Crystal; Symmetry; Method; Remark; Result
InB4N5; Imm2; GFN1-xTB (tight binding); doubtful: it relaxed to a cell whose proportions differ from the given one's by over 8%; lowest optical phonon at the zone centre (negative if imaginary) -418.0 cm⁻¹
AlInCuLiTe4; I-4; r²SCAN; -; "lowest optical phonon at the zone centre (negative if imaginary) 52.38 cm⁻¹; mean electronic relative permittivity 7.778; long-wavelength refractive index (mean over directions) 2.789"
Sn2SrTe3; P-3m1; r²SCAN; -; lowest optical phonon at the zone centre (negative if imaginary) 23.91 cm⁻¹
K3FrBr4; Cmmm; PBEsol; -; "lowest optical phonon at the zone centre (negative if imaginary) 30.79 cm⁻¹; mean electronic relative permittivity 2.672; long-wavelength refractive index (mean over directions) 1.635"